Calculated properties

crystal; method; remark; result
Fm-3m Ag(110) on F-43m GaN(110), fit 2; r²SCAN+rVV10; this method failed a lab check: work of separation; separation work 1.26 J/m^2
Pt(111) coating on PbO(001) (litharge type); r²SCAN+rVV10; this method failed a lab check: a work of adhesion's change between two substrates; "ideal work of separation (W_sep) 1.24 J/m^2; metal–substrate work of adhesion W_a (not exceeding 2σ_metal) 1.24 J/m^2; wetting angle θ 114 deg"
SrTiO3(100)/SrWO4(001); r²SCAN+rVV10; -; "separation work 1.22 J/m^2; minimum distance across the interface d_min 2.19 angstrom; interface dipole 0.900 eV"
monoclinic Al2O3(100)/SiGe(110); r²SCAN+rVV10; -; "separation work 0.29 J/m^2; minimum distance across the interface d_min 1.71 angstrom; interface dipole -0.78 eV"